First-principles data

r2SCAN meta-GGA run on BaO6Sb2 (P-31m, #162), temperature: 300 K finished: median speed of heat-carrying phonons along the highest-κ direction = 2.2 km/s, median τ_ph (heat carriers, highest-κ direction) = 11 ps
r²SCAN+rVV10 run on Sn4TeS3 (Pm), at 300 K finished: median phonon group velocity (heat-carrying modes, minimum-κ direction) = 1.3 km/s, median relaxation time of heat-carrying phonons along the lowest-κ direction = 17 ps
r2SCAN meta-GGA run on KS4SiYb (P21, #4), temperature: 300 K finished: median speed of heat-carrying phonons along the highest-κ direction = 1.8 km/s, median τ_ph (heat carriers, highest-κ direction) = 8.2 ps
r2SCAN meta-GGA run on ClDyO3Ti (C2/m, #12), temperature: 300 K finished: median speed of heat-carrying phonons along the highest-κ direction = 2.2 km/s, median τ_ph (heat carriers, highest-κ direction) = 5.2 ps
r²SCAN+rVV10 run on CrNbS5 (P21/m, #11), temperature: 300 K finished: median phonon group velocity (heat-carrying modes, minimum-κ direction) = 1.5 km/s, median relaxation time of heat-carrying phonons along the lowest-κ direction = 36 ps
r2SCAN meta-GGA run on alpha-quartz GeO2, temperature: 300 K finished: median speed of heat-carrying phonons along the highest-κ direction = 2.3 km/s, median τ_ph (heat carriers, highest-κ direction) = 12 ps
r2SCAN meta-GGA run on La(H2PO2)3 (P-1), at 300 K finished: median velocity of the phonons responsible for heat conduction = 2.2 km/s
r²SCAN+rVV10 run on ordered W0.25Mo0.75Se2 (P-6m2, #187), temperature: 600 K finished: median phonon group velocity (heat-carrying modes, minimum-κ direction) = 1.4 km/s, median relaxation time of heat-carrying phonons along the lowest-κ direction = 74 ps
r2SCAN meta-GGA run on LaAcO2Te (I4mm), at 300 K finished: median speed of heat-carrying phonons along the highest-κ direction = 1.5 km/s, median τ_ph (heat carriers, highest-κ direction) = 13 ps
r²SCAN+U+rVV10 run on CdI2-type I2V, temperature: 300 K finished: median speed of heat-carrying phonons along the highest-κ direction = 1.5 km/s, median τ_ph (heat carriers, highest-κ direction) = 22 ps
r²SCAN+rVV10 run on AsMgS3 (C2/m, #12), temperature: 300 K finished: median phonon group velocity (heat-carrying modes, minimum-κ direction) = 1.8 km/s, median relaxation time of heat-carrying phonons along the lowest-κ direction = 52 ps
r²SCAN+rVV10 run on SSe2 (C2, #5), temperature: 600 K finished: median speed of heat-carrying phonons along the highest-κ direction = 1.9 km/s, median τ_ph (heat carriers, highest-κ direction) = 2.4 ps
r²SCAN+rVV10 run on Al2Mg2Se3Te2 (P-3m1, #164), temperature: 300 K finished: median phonon group velocity (heat-carrying modes, minimum-κ direction) = 1.1 km/s, median relaxation time of heat-carrying phonons along the lowest-κ direction = 51 ps
r²SCAN+rVV10 run on BPS4 (I222), at 300 K finished: median phonon group velocity (heat-carrying modes, minimum-κ direction) = 1.4 km/s, median relaxation time of heat-carrying phonons along the lowest-κ direction = 6.0 ps
r2SCAN meta-GGA run on GaS5ScSr2 (Cmc21, #36), temperature: 600 K finished: median speed of heat-carrying phonons along the highest-κ direction = 1.8 km/s, median τ_ph (heat carriers, highest-κ direction) = 2.5 ps
r2SCAN meta-GGA run on Cs3GdO6Sb2 (P-3m1, #164), temperature: 300 K finished: median speed of heat-carrying phonons along the highest-κ direction = 1.7 km/s, median τ_ph (heat carriers, highest-κ direction) = 18 ps
r2SCAN meta-GGA run on CuPtPS2 (Cmc21), at 300 K finished: median phonon group velocity (heat-carrying modes, minimum-κ direction) = 2.0 km/s, median relaxation time of heat-carrying phonons along the lowest-κ direction = 60 ps
r²SCAN+rVV10 run on La2OSe2 (Pnma), at 600 K finished: median phonon group velocity (heat-carrying modes, minimum-κ direction) = 1.2 km/s, median relaxation time of heat-carrying phonons along the lowest-κ direction = 11 ps
r2SCAN meta-GGA run on CaFe2O4-type BaGd2O4, temperature: 600 K finished: median phonon group velocity (heat-carrying modes, minimum-κ direction) = 1.9 km/s, median relaxation time of heat-carrying phonons along the lowest-κ direction = 9.7 ps
r²SCAN+rVV10 run on TaSb3S8 (R-3m), at 300 K finished: median phonon group velocity (heat-carrying modes, minimum-κ direction) = 1.4 km/s, median relaxation time of heat-carrying phonons along the lowest-κ direction = 39 ps
r²SCAN+rVV10 run on Dy(OH)2Cl (P21/m), at 300 K finished: median phonon group velocity (heat-carrying modes, minimum-κ direction) = 1.6 km/s, median relaxation time of heat-carrying phonons along the lowest-κ direction = 14 ps
r²SCAN+rVV10 run on MoSSe3W (P-6m2, #187), temperature: 600 K finished: median speed of heat-carrying phonons along the highest-κ direction = 2.4 km/s, median τ_ph (heat carriers, highest-κ direction) = 25 ps
r²SCAN+rVV10 run on KNiPS4 (P42/mnm), at 300 K finished: median speed of heat-carrying phonons along the highest-κ direction = 2.2 km/s, median τ_ph (heat carriers, highest-κ direction) = 1.6 ps
r²SCAN+U+rVV10 run on Mn2O6Pd (P-31m, #162), temperature: 600 K finished: median phonon group velocity (heat-carrying modes, minimum-κ direction) = 1.5 km/s, median relaxation time of heat-carrying phonons along the lowest-κ direction = 13 ps
r2SCAN meta-GGA run on BaCuO2 (Cmcm, #63), temperature: 600 K finished: median speed of heat-carrying phonons along the highest-κ direction = 3.0 km/s, median τ_ph (heat carriers, highest-κ direction) = 0.66 ps
r2SCAN meta-GGA run on CuO6PdTe (C2/c, #15), temperature: 600 K finished: median phonon group velocity (heat-carrying modes, minimum-κ direction) = 1.6 km/s, median relaxation time of heat-carrying phonons along the lowest-κ direction = 5.1 ps
r2SCAN meta-GGA run on CsGdMo2O8 (P2/c, #13), temperature: 600 K finished: median phonon group velocity (heat-carrying modes, minimum-κ direction) = 0.96 km/s, median relaxation time of heat-carrying phonons along the lowest-κ direction = 1.3 ps
r2SCAN meta-GGA run on BrHN2Sr4 (R-3m, #166), temperature: 300 K finished: median phonon group velocity (heat-carrying modes, minimum-κ direction) = 1.7 km/s, median relaxation time of heat-carrying phonons along the lowest-κ direction = 31 ps
r2SCAN meta-GGA run on Al4As4CdS (R3m, #160), temperature: 300 K finished: median phonon group velocity (heat-carrying modes, minimum-κ direction) = 2.3 km/s, median relaxation time of heat-carrying phonons along the lowest-κ direction = 130 ps
r2SCAN meta-GGA run on Al2Cs2O7Sb2 (P-3m1, #164), temperature: 600 K finished: median speed of heat-carrying phonons along the highest-κ direction = 1.9 km/s, median τ_ph (heat carriers, highest-κ direction) = 4.7 ps
r2SCAN meta-GGA run on CuO7Rb4Si2 (P-1, #2), temperature: 300 K finished: median speed of heat-carrying phonons along the highest-κ direction = 2.0 km/s, median τ_ph (heat carriers, highest-κ direction) = 1.2 ps
r2SCAN meta-GGA run on ZrGe2 (Cmcm), at 600 K finished: median phonon group velocity (heat-carrying modes, minimum-κ direction) = 2.1 km/s, median relaxation time of heat-carrying phonons along the lowest-κ direction = 7.3 ps